triclinic La₂Ge₂VN₅ (space group P-1) | r2SCAN meta-GGA | unit cell volume 318.4 Å³ | number of formula units Z 2
tetragonal Ti-Ni-Al compound TiNiAl₂ (space group P4/mmm) | DFT (PBEsol) | cell volume 54.81 Å³ | number of formula units Z 1
tetragonal NbVN₂ (niobium vanadium nitride) (space group P4/mmm) | DFT (PBE) | unit cell volume 39.79 Å³ | number of formula units Z 1
Zn3FeInO6 (space group R3m) | r²SCAN+U | unit cell volume (hexagonal axes, Z = 3) 392.4 Å³
triclinic C₁₄H₁₄I₂N₂OZn (space group P-1) | r²SCAN+D3(BJ) | unit-cell volume 837.3 Å³ | number of formula units Z 2
orthorhombic InAgSeS (space group I2₁2₁2₁) | r2SCAN meta-GGA | cell volume (16 atoms) 419.3 Å³ | volume per atom 26.21 Å³
hexagonal HgKCO₃F (space group P-6m2) | PET-OMat-S (machine-learned potential) | unit cell volume 108.8 Å³ | number of atoms in the cell 7
rhombohedral Ca₃AsPO₈ (space group R3m) | DFT (PBE) | unit-cell volume (hexagonal axes, Z = 3) 490.9 Å³
tetragonal Ba₂TiVO₆ (barium titanium vanadium oxide) (space group P4/mmm) | PET-OMat-S (machine-learned potential) | volume of the unit cell 129.9 Å³ | number of atoms in the cell 10 | volume per atom 12.99 Å³
trigonal In₂Sb₇ (indium antimonide) (space group P-31m) | r2SCAN meta-GGA | volume of the unit cell (Z = 1) 288.8 Å³
rhombohedral Fe₃ZnMn₄O₁₂ (iron zinc manganese oxide) (space group R-3) | PBE+U | unit-cell volume (hexagonal axes, 60 atoms) 628.8 Å³
tetragonal V₂CN (space group P4/mmm) | DFT-LDA | unit cell volume (4 atoms) 33.58 Å³ | volume per atom 8.394 Å³
tetragonal MoS₂O₄ (space group P4/nmm) | r²SCAN+U | unit cell volume 405.4 Å³ | number of formula units Z 4
monoclinic Pt₂AgNiSi₄ (platinum silver nickel silicide) (space group Pm) | DFT (PBEsol) | volume of the conventional unit cell (8 atoms) 116.1 Å³
tetragonal LiHg₂AlSe₄ (lithium mercury aluminum selenide) (space group I-4) | OFR2 | unit-cell volume (16 atoms) 407.3 Å³
trigonal titanium dioxide (space group P3₂21) | GFN1-xTB (tight binding) | cell volume V (9 atoms) 153.2 Å³